Crystal, Space group, Functional, Result
W5Ti3, "P-4m2, no. 115", DFT-r2SCAN, cell volume 129.2 Å³; number of atoms in the cell 8
In5NP2As2, "R3m, no. 160", DFT-r2SCAN, cell volume (hexagonal axes) 739.9 Å³; number of formula units Z 3
CdHfN2, "R-3m, no. 166", DFT-PBEsol, "cell volume (hexagonal axes, 12 atoms) 149.5 Å³; volume per atom 12.46 Å³"
ZrPtS2Se2, P2/m, r²SCAN+D3(BJ)-ATM, cell volume (Z = 1) 135.7 Å³
La4PdIrSn8, "Cm, no. 8", DFT-r2SCAN, cell volume 764.7 Å³; number of atoms in the cell 28
Sc2InAlN4, "R-3m, no. 166", DFT (LDA), cell volume (hexagonal axes) 254.0 Å³; number of formula units Z 3; volume per atom 10.58 Å³
tetragonal BaO2, "I4/mmm, no. 139", r²SCAN+D3, cell volume 98.46 Å³; number of formula units Z 2
Mg4TiPd5, "P4/mmm, no. 123", DFT-r2SCAN, cell volume (10 atoms) 156.7 Å³; volume per atom 15.67 Å³
Ba2TiSnO6, "P4/mmm, no. 123", PET-OMat-S (machine-learned potential), cell volume 139.1 Å³; number of formula units Z 1; volume per atom 13.91 Å³
C3H6CrN2O6, "P2_1/m, no. 11", r²SCAN+rVV10, cell volume (36 atoms) 357.9 Å³
Pd3Si, "Pnma, no. 62", HSEsol, cell volume 224.8 Å³; number of atoms in the cell 16
BaCuF6, "R-3m, no. 166", DFT-r2SCAN, cell volume (hexagonal axes) 328.1 Å³; number of formula units Z 3
Al2CoNi, P4/mmm, MACE-MPA-0 (machine-learned potential), cell volume 47.21 Å³; number of atoms in the cell 4
Cs3PdF5, "Cmcm, no. 63", r²SCAN+rVV10, cell volume 847.4 Å³; number of atoms in the cell 36
La5AsP3Sb, "Cm, no. 8", DFT-PBEsol, cell volume 566.6 Å³; number of formula units Z 2
Ti2RuAl5, "Cmmm, no. 65", DFT-PBEsol, cell volume 238.6 Å³; number of formula units Z 2
K2PdSi5S12, "P4/nbm, no. 125", DFT-r2SCAN, cell volume (Z = 4) 2175 Å³
WMoO6, P4cc, DFT (LDA), cell volume 203.1 Å³; number of formula units Z 2; volume per atom 12.69 Å³
Sr2TaO3(BO3), "Cmcm, no. 63", DFT-r2SCAN, cell volume 556.4 Å³; number of atoms in the cell 40; volume per atom 13.91 Å³
NaZn2AlSeS3, Cm, DFT-PBEsol, cell volume (16 atoms) 345.8 Å³
ZrTi2VC4, "C2/m, no. 12", GFN1-xTB (tight binding), cell volume 156.8 Å³; number of atoms in the cell 16
Ge4SiC3, "P3m1, no. 156", DFT-PBE, cell volume (8 atoms) 125.2 Å³; volume per atom 15.65 Å³
BaZrAu4Al4, P4mm, DFT-PBE, cell volume (Z = 1) 207.3 Å³
CuBTe2, "P-3m1, no. 164", HSE06+D3, cell volume (8 atoms) 169.4 Å³; volume per atom 21.17 Å³
Rb2KPdCl6, I4/m, PET-MAD-S 1.6 (machine-learned potential), cell volume (Z = 2) 590.0 Å³; volume per atom 29.50 Å³
Y2TaN3O, Immm, vdW-DF3-opt1, cell volume 188.6 Å³; number of formula units Z 2; volume per atom 13.47 Å³
Pd2Si, P-62m, DFT-r2SCAN, cell volume 127.0 Å³; number of atoms in the cell 9
AgLi2AsS4, "I-42m, no. 121", DFT-r2SCAN, cell volume (16 atoms) 333.5 Å³; volume per atom 20.84 Å³
CsRbLiSb, "P2_1/m, no. 11", DFT-r2SCAN, cell volume 331.4 Å³; number of atoms in the cell 8
ZrMnZn4, "F-43m, no. 216", PET-OMat-S (machine-learned potential), cell volume (Z = 4) 366.8 Å³
TlI-type AgCl, Cmcm, r²SCAN+rVV10, cell volume (8 atoms) 158.5 Å³; volume per atom 19.81 Å³
Ca4FeO5, "R-3m, no. 166", r²SCAN+U+rVV10, cell volume (hexagonal axes) 769.8 Å³; number of formula units Z 6